First-principles data

Compound	Space group	System	Functional	Remark	Result
SrLaCoTiO6	R-3, rhombohedral	-	r2SCAN+U	-	ρ 6.27 g/cm³; energy relative to the most stable decomposition products -4 meV atom⁻¹
PbTiTe3 (lead titanium telluride)	R3m, rhombohedral	two-dimensional structure, 2-layer stack	rev-vdW-DF2	-	energy of cleavage 0.37 J/m2
NaZnPS4	I-4, tetragonal	-	HSE06 hybrid DFT	-	enthalpy of formation -0.73 eV/atom
In4P3Sb	P-43m, cubic	-	GFN1-xTB (tight binding)	-	volume 28.2 Å³/atom
Cs2K2ZnSb2 (cesium potassium zinc antimonide)	R-3m, rhombohedral	-	r2SCAN+rVV10	-	volume 46.0 Å³/atom
YB6 (yttrium hexaboride)	Pm-3m, cubic	-	DFT (PBEsol)	-	volume 9.7 Å³/atom
CsNa(ClO4)2	R3m, rhombohedral	-	HSE06 hybrid DFT	-	enthalpy of formation -0.59 eV/atom
Ga3NP2	I-4m2, tetragonal	(001) in-plane biaxial strain of -0.75%	DFT (PBEsol)	doubtful	lattice strain Δd/d0 of the (001) planes 0.789 %
B2 AgCd	-	-	r2SCAN meta-GGA	-	N(E) within ~0.2 eV of EF 0.241 states/eV per atom; average band velocity magnitude at EF 16.16 10⁵ m/s; direction-averaged ωp 9.327 eV; direction-averaged resistivity scaling figure of merit (ρ0λ) 9.028 10⁻¹⁶ Ω m²
GaAlAs2 (gallium aluminum arsenide)	P3m1, trigonal	uniaxial [0001] strain of +1.2%	DFT (PBEsol)	-	a 4.002 Å; lattice parameter c 6.679 Å; ρ 4.419 g/cm³; mean nearest-neighbour distance 2.463 Å; shortest As–neighbor distance in the first coordination shell 2.459 Å; longest As bond length in the first coordination shell 2.489 Å
Sr3HfNb2O9 (strontium hafnium niobium oxide)	P-3m1, trigonal	spin-paired calculation	r2SCAN meta-GGA	-	enthalpy of formation -3.24 eV/atom
Ca2Pd intermetallic	Fm-3m, cubic	-	DFT (PBEsol)	-	logarithmic average phonon frequency ω_log 9.5 meV; electron–phonon coupling constant times mean square phonon energy 21 meV²
Cs3NaPb4	Cmcm	-	r2SCAN meta-GGA	-	ρ 5.73 g/cm³; energy relative to the most stable decomposition products -17 meV atom⁻¹; crystal binding energy relative to isolated atoms 2.20 eV/atom
CdBrCl	P3m1, trigonal	-	HSE06 hybrid DFT	-	computed band gap 4.13 eV
SrHCl (strontium hydride chloride)	P4/nmm, tetragonal	-	HSE06 hybrid DFT	-	computed band gap 5.11 eV
Cs2NaGaF6 (cesium sodium gallium fluoride)	Fm-3m, cubic	-	PBEsol, quasi-harmonic to first order	-	PBEsol coefficient of linear thermal expansion (CLTE) at room temperature, averaged over the three axes 34.2 10⁻⁶/K; thermodynamic Gruneisen parameter γth from PBEsol at room temperature 1.73